At the r²SCAN level, Ca2Pt3ZnSi4 [P-4m2] shows an ωp (E ∥ a) of 5.8 eV and a plasma energy along the c axis of 4.0 eV.
At the PBEsol+SOC level, Sc4SbS2 [Cmcm] shows a plasma frequency of 2.1 eV, an RMS Fermi speed of 0.30 ×10⁶ m/s, a N_↑(EF) + N_↓(EF) of 0.37 per eV per atom, an electron-phonon coupling strength of 0.25, a transport e-ph coupling strength (λtr) of 0.26 and a λtr-weighted median phonon energy of 17 meV.
According to r²SCAN, TbNi4Si [Cmmm] has a plasma frequency of 4.5 eV, an RMS Fermi speed of 0.42 ×10⁶ m/s, a N_↑(EF) + N_↓(EF) of 0.58 per eV per atom, an electron-phonon coupling strength of 0.27, a transport e-ph coupling strength (λtr) of 0.28 and a λtr-weighted median phonon energy of 20 meV.
According to PBEsol+SOC, Bi2SbTe [R-3m] has a plasma frequency of 6.9 eV, an RMS Fermi speed of 1.10 ×10⁶ m/s, an electron–phonon coupling-weighted log-average phonon energy ħω_log of 7.4 meV, an Allen–Dynes root-mean-square phonon frequency ω2 of 8.7 meV, a product λ⟨ω²⟩ of electron-phonon coupling strength and mean-square phonon energy of 57 meV² and a phonon energy ħω where cumulative λ(ω) reaches λ/2 of 8.7 meV.
According to r²SCAN, Cu7Si [Fm-3m] has a plasma frequency of 6.1 eV, an RMS Fermi speed of 0.88 ×10⁶ m/s, a N_↑(EF) + N_↓(EF) of 0.21 per eV per atom, an electron-phonon coupling strength of 0.20, a transport e-ph coupling strength (λtr) of 0.22 and a λtr-weighted median phonon energy of 20 meV.
At the r²SCAN level, ErPdAl [P-62m] shows a plasma frequency of 4.5 eV, an RMS Fermi speed of 0.50 ×10⁶ m/s, a N_↑(EF) + N_↓(EF) of 0.60 per eV per atom, an electron-phonon coupling strength of 0.48, a transport e-ph coupling strength (λtr) of 0.55 and a λtr-weighted median phonon energy of 11 meV.
At the r²SCAN level, hexagonal NiSb shows an ωp (E ∥ a) of 6.6 eV and a plasma energy along the c axis of 6.2 eV.
According to r²SCAN, LuAlSi [Cmcm] has a plasma frequency of 4.5 eV, an RMS Fermi speed of 0.74 ×10⁶ m/s, a N_↑(EF) + N_↓(EF) of 0.26 per eV per atom, an electron-phonon coupling strength of 0.27, a transport e-ph coupling strength (λtr) of 0.27 and a λtr-weighted median phonon energy of 25 meV.
At the r²SCAN level, hexagonal Ni3Sn shows an ωp (E ∥ a) of 3.4 eV and a plasma energy along the c axis of 5.2 eV.
According to r²SCAN, Pd3Se2 [R32] has a plasma frequency of 3.4 eV, an RMS Fermi speed of 0.48 ×10⁶ m/s, an electron–phonon coupling-weighted log-average phonon energy ħω_log of 14 meV, an Allen–Dynes root-mean-square phonon frequency ω2 of 17 meV, a product λ⟨ω²⟩ of electron-phonon coupling strength and mean-square phonon energy of 75 meV² and a phonon energy ħω where cumulative λ(ω) reaches λ/2 of 16 meV.
According to r²SCAN, La7Pd3 [P6_3mc] has an ωp (E ∥ a) of 1.6 eV and a plasma energy along the c axis of 2.2 eV.
According to PBEsol+SOC, ThIrSi3 [I4mm] has an ωp (E ∥ a) of 4.1 eV and a plasma energy along the c axis of 2.8 eV.
According to PBEsol+SOC, LaPtAuGa2 [P4/nmm] has an ωp (E ∥ a) of 4.8 eV and a plasma energy along the c axis of 2.2 eV.
According to r²SCAN, YCuGe [P6_3/mmc] has an ωp (E ∥ a) of 3.0 eV and a plasma energy along the c axis of 1.7 eV.
According to r²SCAN, Sc2RuAg [P4/mmm] has a plasma frequency of 5.1 eV, an RMS Fermi speed of 0.60 ×10⁶ m/s, an electron–phonon coupling-weighted log-average phonon energy ħω_log of 14 meV, an Allen–Dynes root-mean-square phonon frequency ω2 of 19 meV, a product λ⟨ω²⟩ of electron-phonon coupling strength and mean-square phonon energy of 85 meV² and a phonon energy ħω where cumulative λ(ω) reaches λ/2 of 13 meV.
According to r²SCAN, Rh3Tl2S2 [R-3m] has a plasma frequency of 3.0 eV, an RMS Fermi speed of 0.32 ×10⁶ m/s, a N_↑(EF) + N_↓(EF) of 0.62 per eV per atom, an electron-phonon coupling strength of 0.68, a transport e-ph coupling strength (λtr) of 0.71 and a λtr-weighted median phonon energy of 10 meV.
At the r²SCAN level, D022 NbPd3 [I4/mmm] shows a plasma frequency of 4.5 eV, an RMS Fermi speed of 0.51 ×10⁶ m/s, a N_↑(EF) + N_↓(EF) of 0.45 per eV per atom, an electron-phonon coupling strength of 0.25, a transport e-ph coupling strength (λtr) of 0.24 and a λtr-weighted median phonon energy of 18 meV.
According to r²SCAN, YMgZn [P-62m] has a plasma frequency of 3.5 eV, an RMS Fermi speed of 0.38 ×10⁶ m/s, a N_↑(EF) + N_↓(EF) of 0.74 per eV per atom, an electron-phonon coupling strength of 0.46, a transport e-ph coupling strength (λtr) of 0.50 and a λtr-weighted median phonon energy of 13 meV.
At the PBEsol+SOC level, W2N [P6_3/mmc] shows a plasma frequency of 4.8 eV, an RMS Fermi speed of 0.45 ×10⁶ m/s, an electron–phonon coupling-weighted log-average phonon energy ħω_log of 22 meV, an Allen–Dynes root-mean-square phonon frequency ω2 of 31 meV, a product λ⟨ω²⟩ of electron-phonon coupling strength and mean-square phonon energy of 460 meV² and a phonon energy ħω where cumulative λ(ω) reaches λ/2 of 20 meV.
According to r²SCAN, LaRuRhGa2 [I-4m2] has a plasma frequency of 2.5 eV, an RMS Fermi speed of 0.34 ×10⁶ m/s, an electron–phonon coupling-weighted log-average phonon energy ħω_log of 12 meV, an Allen–Dynes root-mean-square phonon frequency ω2 of 15 meV, a product λ⟨ω²⟩ of electron-phonon coupling strength and mean-square phonon energy of 77 meV² and a phonon energy ħω where cumulative λ(ω) reaches λ/2 of 11 meV.
According to r²SCAN, Ti6Ge5 [Ibam] has a plasma frequency of 2.0 eV, an RMS Fermi speed of 0.16 ×10⁶ m/s, a N_↑(EF) + N_↓(EF) of 1.03 per eV per atom, an electron-phonon coupling strength of 0.77, a transport e-ph coupling strength (λtr) of 0.74 and a λtr-weighted median phonon energy of 19 meV.
According to r²SCAN, Sc3As2Te [I4/mmm] has a plasma frequency of 3.9 eV, an RMS Fermi speed of 0.64 ×10⁶ m/s, a N_↑(EF) + N_↓(EF) of 0.31 per eV per atom, an electron-phonon coupling strength of 0.23, a transport e-ph coupling strength (λtr) of 0.29 and a λtr-weighted median phonon energy of 23 meV.
According to r²SCAN, MoP [I41md] has a plasma frequency of 4.6 eV, an RMS Fermi speed of 0.43 ×10⁶ m/s, a N_↑(EF) + N_↓(EF) of 0.64 per eV per atom, an electron-phonon coupling strength of 0.56, a transport e-ph coupling strength (λtr) of 0.61 and a λtr-weighted median phonon energy of 24 meV.
According to r²SCAN, Pr3TiSb5 [P6_3/mcm] has an ωp (E ∥ a) of 2.1 eV and a plasma energy along the c axis of 4.7 eV.
At the r²SCAN level, MgRh6As4 [P-6m2] shows a plasma frequency of 2.7 eV, an RMS Fermi speed of 0.33 ×10⁶ m/s, a N_↑(EF) + N_↓(EF) of 0.40 per eV per atom, an electron-phonon coupling strength of 0.46, a transport e-ph coupling strength (λtr) of 0.49 and a λtr-weighted median phonon energy of 15 meV.
At the r²SCAN level, ZnTi4N3 [P6_3/mmc] shows a plasma frequency of 3.1 eV, an RMS Fermi speed of 0.28 ×10⁶ m/s, an electron–phonon coupling-weighted log-average phonon energy ħω_log of 17 meV, an Allen–Dynes root-mean-square phonon frequency ω2 of 31 meV, a product λ⟨ω²⟩ of electron-phonon coupling strength and mean-square phonon energy of 710 meV² and a phonon energy ħω where cumulative λ(ω) reaches λ/2 of 21 meV.
According to GGA-PBEsol, Mn9Co7 [Pm-3m] has a plasma frequency of the majority-spin carriers of 2.7 eV, a majority-spin DOS at EF of 0.67 per eV per atom, an EPC constant λ (majority spin) of 0.28, a majority-spin transport electron-phonon coupling constant of 0.31, a Drude plasma energy ħω_p in the minority-spin channel of 2.1 eV and a minority-spin density of states at the Fermi level of 0.093 per eV per atom.
At the r²SCAN level, ScAg2Al [Fm-3m] shows a plasma frequency of 4.9 eV, an RMS Fermi speed of 0.64 ×10⁶ m/s, a N_↑(EF) + N_↓(EF) of 0.39 per eV per atom, an electron-phonon coupling strength of 0.32, a transport e-ph coupling strength (λtr) of 0.35 and a λtr-weighted median phonon energy of 9.2 meV.
At the r²SCAN level, BaRuIrGe2 [I-4m2] shows a plasma frequency of 3.5 eV, an RMS Fermi speed of 0.52 ×10⁶ m/s, a N_↑(EF) + N_↓(EF) of 0.36 per eV per atom, an electron-phonon coupling strength of 0.26, a transport e-ph coupling strength (λtr) of 0.26 and a λtr-weighted median phonon energy of 12 meV.
At the r²SCAN level, L21 Cu2TiIn shows a plasma frequency of 4.5 eV, an RMS Fermi speed of 0.50 ×10⁶ m/s, an electron–phonon coupling-weighted log-average phonon energy ħω_log of 14 meV, an Allen–Dynes root-mean-square phonon frequency ω2 of 18 meV, a product λ⟨ω²⟩ of electron-phonon coupling strength and mean-square phonon energy of 90 meV² and a phonon energy ħω where cumulative λ(ω) reaches λ/2 of 14 meV.
At the PBEsol+SOC level, SrIrP [P2_13] shows a plasma frequency of 2.3 eV, an RMS Fermi speed of 0.44 ×10⁶ m/s, a N_↑(EF) + N_↓(EF) of 0.23 per eV per atom, an electron-phonon coupling strength of 0.26, a transport e-ph coupling strength (λtr) of 0.25 and a λtr-weighted median phonon energy of 15 meV.
According to r²SCAN, Rh6Sn5B2 [P-62m] has an ωp (E ∥ a) of 3.3 eV and a plasma energy along the c axis of 3.7 eV.